DFT results

| formula | space group | method | largest lasting moment of a d shell in the paramagnet [μB] | largest instantaneous moment of a d shell [μB] | mass enhancement of the quasiparticles |
|---|---|---|---|---|---|
| VWAsP | Pmn21 | PBEsol+DMFT | 0.262 | 1.883 | 1.204 |